Simulation summary

| crystal | space group | theory | formation energy per atom [eV per atom] |
|---|---|---|---|
| HgBe3S2Se2 | Pmm2 | r²SCAN | -0.8 |
| Ti6FeZn5 | Immm | r²SCAN | -0.2 |